- Cd4P2I3 [Pbca, orthorhombic]: PBE0 computed least direct gap 2.97 eV
- Cs2WBrF6 [C2/m, monoclinic]: r2SCAN+U energy above hull 25 meV/atom, density 4.56 g/cm³
- potassium yttrium tungsten oxide (KYW2O8) [C2/c, monoclinic], electrons: r2SCAN + SOC Seebeck coefficient at 600 K (doping 1e+18 per cm³) -776 μV/K, Seebeck coefficient at 600 K (doping 1e+19 per cm³) -577 μV/K, Seebeck coefficient at 600 K (doping 1e+20 per cm³) -379 μV/K, Seebeck coefficient at 600 K (doping 1e+21 per cm³) -180 μV/K
- lithium gold oxide (LiAuO2) [I4_122, tetragonal]: DFT (r2SCAN) mean Bader basin volume (Li) 3.1 Å³, mean Bader basin volume (Au) 18.5 Å³, mean Bader basin volume (O) 12.7 Å³
- C4H6CdClN2O4P [P-1, triclinic]: r2SCAN and r2SCAN+rVV10 static dielectric constant 5.1
- zinc nickel silicide (Zn2Ni3Si) [R-3m, rhombohedral]: DFT (r2SCAN) lowest optical phonon at the zone centre (negative if imaginary) 46.90 cm⁻¹
- scandium chromium carbide (ScCrC2) [P4/nmm, tetragonal]: DFT (r2SCAN) volume 10.4 Å³/atom
- hexagonal Ti(0001)/B3 AlSb(100) junction, coincidence cell 4: r2SCAN+rVV10 (remark: this method failed a lab check: work of separation) work of separation 2.59 J/m²
- zinc-blende AlSb, +2% biaxial strain in the (111) plane, other dimensions held: DFT-PBEsol energy relative to the unstrained cell 8.940 meV/atom, mean in-plane stress, positive in tension 2.432 GPa
- MoSi2-type OsAl2(001) deposited on tetragonal MgSiAs2(110): r2SCAN+rVV10 with HSE06 band edges valence offset (film less substrate) 0.57 eV, conduction offset (film less substrate) -0.15 eV
- cesium americium fluoride (Cs3AmF7) [Cm, monoclinic]: DFT (r2SCAN) site moments (Am) 4.50 μB
- AgNbO(SeO3)2 [Cmcm, orthorhombic]: r2SCAN+rVV10 electron mass within layers 1.1 m_e, electron density of states mass 3.9 m_e, effective density of conduction states at 300 K 1.9e+20 per cm³, distance to the next conduction band 0.01 eV, hole mass 6.0 m_e, hole mass within layers 4.1 m_e
- InAl4AsSb4 [R3m]: DFT (r2SCAN) volume 29.2 Å³/atom
- Sr2TmTaO6 [P21/c], at 600 K: DFT (r2SCAN) cubic forces at classical thermal displacements percent of harmonic 21, four phonon percent of heat carrying phonons scattering 18, tunnelling percent of conductivity 34
- lithium lutetium sulfide (LiLuS2) [I4_1/amd, tetragonal], (101) facet, 9.5 Å film: HISS+SOC surface ionization energy 6.89 eV
- MgCu2-type SrPt2: DFT (r2SCAN) electrons per atom (filled shells, Pt 5d) 9.2, band centre from the Fermi level (filled shells, Pt 5d) -3.23 eV
- CoGe [P63/mmc]: DFT (r2SCAN) absorption of a small sphere in water (400 to 700 nm) 19 μm²/μm³, absorption of a small sphere in water (700 to 1350 nm) 6.1 μm²/μm³
- lanthanum palladium phosphide (LaPd3P) [Aea2, orthorhombic]: DFT (r2SCAN) states at the Fermi level 0.19 per eV per atom
- intermetallic Sc2MgAg3 [P4/mmm, tetragonal]: DFT (r2SCAN) colour CIELAB (L*) 77, colour CIELAB (a*) -2, colour CIELAB (b*) 6, colour CIELAB (C*) 6
- zinc tungsten nitride (ZnWN2) [P6_3/mmc, hexagonal], Va_{N}, in equilibrium with the phases into which the crystal would decompose: r2SCAN with HSE06 band edges formation energy with Fermi level at valence band top (charge +1) 1.96 eV, formation energy with Fermi level at valence band top (charge 0) 2.27 eV, formation energy with Fermi level at valence band top (charge -1) 2.74 eV, formation energy with Fermi level at valence band top (charge -2) 3.60 eV, formation energy with Fermi level at valence band top (charge -3) 4.59 eV
- C6H12ClCuNO5 [Cc, monoclinic]: r2SCAN+rVV10 field gradient Vzz (N) -6.70 ×10²¹ V/m², field gradient's asymmetry (N) 0.35, quadrupole coupling size (N) 3.31 MHz, highest NQR line (N) 2.77 MHz, field gradient Vzz (Cu) -12.3 ×10²¹ V/m², field gradient's asymmetry (Cu) 0.15
- ordered Al0.5In0.5N [P-4m2, tetragonal]: vdW-DF-cx volume 13.0 Å³/atom
- cobalt boride (Co2B) [I4/mcm, tetragonal], +0.5% uniaxial strain along [110]: PBEsol+DMFT computed band gap 0.00 eV; vs experiment: unstrained Co2B (I4/mcm): band gap 0 eV (a metal, no gap)
- Ba3Zn2In2Sn4 [P-3m1]: DFT (r2SCAN) mean Bader basin volume (Ba) 30.1 Å³, mean Bader basin volume (Zn) 24.6 Å³, mean Bader basin volume (In) 29.0 Å³, mean Bader basin volume (Sn) 40.0 Å³